First-principles data

B₆Ba₇InO₁₈ (space group R3̄, #148) by r2SCAN -> average Ba vibrational frequency ωav 91 cm-1, average In vibrational frequency ωav 159 cm-1, average B vibrational frequency ωav 854 cm-1, average O vibrational frequency ωav 424 cm-1
NiRh₅Se₈ (space group F4̄3m, #216) by r2SCAN -> optical dielectric constant (real part, 633 nm) 5.7, absorptive part ε2 of the complex permittivity for 633 nm light 18
C₃Mo₂NTi₂ (space group R3̄m, #166), keeping the Ti₂Cr₂C₃N lattice by AM05 -> DOS within ~0.2 eV of EF 0.297 states/eV per atom
Ba₅LaO₆ (space group C2/m, #12) by r2SCAN -> electric field gradient Vzz at La 2.10 ×10²¹ V/m², EFG asymmetry (La) 0.69, magnitude of the La quadrupole coupling constant 10.4 MHz, maximum lanthanum nuclear quadrupole resonance (NQR) frequency 2.12 MHz